formula	space group	functional	result
NbPdCu	P-6m2	DFT-r2SCAN	optical absorption per unit volume of a small spherical particle in water between 400 and 700 nm 11 μm²/μm³; optical absorption per unit volume of a small spherical particle in water between 700 and 1350 nm 4.8 μm²/μm³
Zr2Ge2SbTe	P4mm	r2SCAN+rVV10	bulk modulus B 101 GPa